First-principles data

orthorhombic Ag1 Ni1 Rh1 Ru1 (Cmm2, No. 35), at the lattice parameters of RuRhNiCu | HSE06 hybrid DFT | calculated energy band gap: 0.00 eV
triclinic C₈H₂₁NO₄S (P-1, No. 2) | HSE06 hybrid DFT | calculated energy band gap: 7.72 eV
Ba2InTaO6 (Fm-3m) | DD-r2SCANH with spin-orbit coupling | calculated energy band gap: 6.76 eV
trigonal N1 Sc1 Zr1 (P3m1, No. 156) | r2SCAN meta-GGA | calculated energy band gap: 0.00 eV